Calculated properties

## BiAlO₃ [#57]
r2SCAN results
cell volume V (Z = 4): 295.0 Å³

## AlBN₂ [#156]
CHGNet 0.3.0 (machine-learned potential) results
cell volume V: 32.85 Å³
number of atoms in the cell: 4